DFT results

Within DFT (r2SCAN), SrAgPO₄ (I4̄) is found to have a cell volume of 246.9 Å³ and a number of formula units Z of 2.

TaF₅ (P4/n) was studied in r2SCAN+D3(BJ), where its volume of the conventional unit cell (Z = 2) equals 158.5 Å³.

GeCl3F3Si (C2/m) was studied in PET-MAD-S 1.6+D3(BJ) (machine-learned potential), where its unit cell volume (Z = 4) equals 744.4 Å³.

Within DFT (r2SCAN), KNiF5 (Pna21) is found to have a unit cell volume (Z = 4) of 385.8 Å³.

Within DFT (r2SCAN), UCuAs₂ (P4/nmm) is found to have a unit-cell volume of 151.8 Å³, a number of atoms in the cell of 8 and a volume per atom of 18.98 Å³.

ordered Na₂.₅Li₀.₅Sb (Pmmn) was studied in DFT (r2SCAN), where its unit cell volume (16 atoms) equals 438.7 Å³ and its volume per atom equals 27.42 Å³.

AgTaNbSb₃ (I2₁2₁2₁) was studied in PET-OMat-S (machine-learned potential), where its cell volume (24 atoms) equals 511.1 Å³ and its volume per atom equals 21.30 Å³.

Zr₆Al₂P (P6̄2m) was studied in r2SCAN+D3(BJ), where its volume of the conventional unit cell equals 181.4 Å³ and its number of formula units Z equals 1.

Within r2SCAN+rVV10, Ge₂VSe₄ (R3̄m) is found to have a unit cell volume (hexagonal axes, 21 atoms) of 462.0 Å³.

MnCN₂ (I4̄2d) was studied in DFT (r2SCAN), where its unit cell volume equals 126.1 Å³ and its number of atoms in the cell equals 16.

CuSn₂Sb₃ (R3m) was studied in r2SCAN+rVV10, where its unit cell volume (hexagonal axes, 18 atoms) equals 463.0 Å³.

Within MACE-MPA-0 (machine-learned potential), PtAgCu₂ (I4/mmm) is found to have a cell volume V of 115.3 Å³ and a number of formula units Z of 2.

Within DFT (r2SCAN), Rb₂AgInF₆ (Fm3̄m) is found to have a unit-cell volume (Z = 4) of 701.4 Å³.

Within PET-OMat-S (machine-learned potential), YCo₂As₂ (I4/mmm) is found to have a unit cell volume of 159.2 Å³, a number of atoms in the cell of 10 and a volume per atom of 15.92 Å³.

Within DFT-LDA, Ag₄HClBr₂ (P2/m) is found to have a conventional cell volume of 143.7 Å³ and a number of atoms in the cell of 8.

Al₄P₃N (R3m) was studied in DFT (PBEsol), where its conventional cell volume (hexagonal axes, 24 atoms) equals 426.6 Å³.

MgZnAsCl (P3m1) was studied in rev-vdW-DF2 (remark: doubtful: the cell's symmetry or starting geometry may have kept it from a lower structure), where its cell volume (4 atoms) equals 106.2 Å³.

KAu₂BN₂ (I4/mmm) was studied in DFT (r2SCAN), where its cell volume equals 186.3 Å³ and its number of atoms in the cell equals 12.

V₅RuFe₄ (P4/mmm) was studied in SevenNet-l3i5 (machine-learned potential), where its unit-cell volume (Z = 1) equals 123.4 Å³ and its volume per atom equals 12.34 Å³.

Within rSCAN, L12 Mg₃Sn is found to have a cell volume of 88.29 Å³ and a number of formula units Z of 1.

BaPbAg₂Te₂F₂ (P4mm) was studied in PET-MAD-S 1.6 (machine-learned potential), where its volume of the conventional unit cell equals 191.4 Å³ and its number of formula units Z equals 1.

Within r2SCAN+U, HoCdMnScO₆ (Pc) is found to have a cell volume V of 223.4 Å³ and a number of atoms in the cell of 20.

Mg₂Hg₃S₅ (Imm2) was studied in DFT (PBEsol), where its volume of the conventional unit cell equals 484.3 Å³ and its number of formula units Z equals 2.

ordered Zr₀.₅Ti₀.₅Co (Fm3̄m) was studied in DFT (r2SCAN), where its volume of the conventional unit cell (16 atoms) equals 239.8 Å³.